Simulation summary

monoclinic BaPd2Si2 [C2/c] by DFT (r2SCAN) -> Fermi-level density of states 0.34 per eV per atom
cubic Y12Co6Sn [Im-3] by DFT (r2SCAN) -> Fermi-level density of states 0.53 per eV per atom
MnZrSe4 [P2/m] by r2SCAN+rVV10 -> Fermi-level density of states 0.054 per eV per atom
monoclinic CaY2Zr3N6 [C2/m] by DFT (r2SCAN) -> Fermi-level density of states 0.20 per eV per atom
trigonal PtCu2Zn3 [P-3m1] by DFT (r2SCAN) -> Fermi-level density of states 0.27 per eV per atom
tetragonal Mg4ZrPt15 [P4/mmm] by DFT (r2SCAN) -> Fermi-level density of states 0.82 per eV per atom
orthorhombic Ba3Au2Ge2 [Immm] by DFT (r2SCAN) -> Fermi-level density of states 0.51 per eV per atom
monoclinic CoGe (cobalt monogermanide) [C2/m] by DFT (r2SCAN) -> Fermi-level density of states 0.60 per eV per atom
Sr2Mg3ZnGe4 [P-4m2] by DFT (r2SCAN) -> Fermi-level density of states 0.19 per eV per atom
monoclinic Fe3NiP4 [Pm] by DFT (r2SCAN) -> Fermi-level density of states 0.26 per eV per atom
cubic TaMoCo4 [F-43m] by DFT (r2SCAN) -> Fermi-level density of states 0.72 per eV per atom
monoclinic Zr3Cu2Si4 [C2/m] by DFT (r2SCAN) -> Fermi-level density of states 0.21 per eV per atom